r2SCAN run on Ti₂Rh (space group #139) finished: worst-axis ρ0λ = 21.9 ×10⁻¹⁶ Ω m²
r2SCAN run on PtGa (space group #62) finished: worst-axis ρ0λ = 30.6 ×10⁻¹⁶ Ω m²
r2SCAN run on Au₂GeSb (space group #59) finished: worst-axis ρ0λ = 11.4 ×10⁻¹⁶ Ω m²
r2SCAN run on V₄Mo₃Cr (space group #123) finished: worst-axis ρ0λ = 11.5 ×10⁻¹⁶ Ω m², degree of spin polarization of the current = 1 %
r2SCAN run on NbV₅Ru₆ (space group #65) finished: worst-axis ρ0λ = 10.5 ×10⁻¹⁶ Ω m², degree of spin polarization of the current = 2 %
r2SCAN run on Y₂RhIn₃ (space group #25) finished: worst-axis ρ0λ = 45.1 ×10⁻¹⁶ Ω m²
r2SCAN run on Ca₂Ni₂Rh (space group #71) finished: worst-axis ρ0λ = 82.9 ×10⁻¹⁶ Ω m²
r2SCAN run on MgMnGe (space group P4/nmm) finished: worst-axis ρ0λ = 43.0 ×10⁻¹⁶ Ω m²
r2SCAN run on Sr₂Ga₅Ge₃ (space group #115) finished: worst-axis ρ0λ = 169 ×10⁻¹⁶ Ω m²
r2SCAN run on Sr₂CuRhO₆ (space group #87) finished: worst-axis ρ0λ = 50.1 ×10⁻¹⁶ Ω m², degree of spin polarization of the current = -100 %
r²SCAN+rVV10 run on Ni₂SnTe₂ (space group #194) finished: worst-axis ρ0λ = 32.4 ×10⁻¹⁶ Ω m²
r2SCAN run on ZrRhCu (space group #63) finished: worst-axis ρ0λ = 15.5 ×10⁻¹⁶ Ω m²
r2SCAN run on HfTaSi (space group #139) finished: worst-axis ρ0λ = 19.4 ×10⁻¹⁶ Ω m²
r2SCAN run on GaV₄N₂S (space group #187) finished: worst-axis ρ0λ = 309 ×10⁻¹⁶ Ω m²
r2SCAN run on LaRh₄Ge₆ (space group #121) finished: worst-axis ρ0λ = 190 ×10⁻¹⁶ Ω m²
r2SCAN run on Y2VGa6 (space group P-3m1) finished: worst-axis ρ0λ = 32.7 ×10⁻¹⁶ Ω m²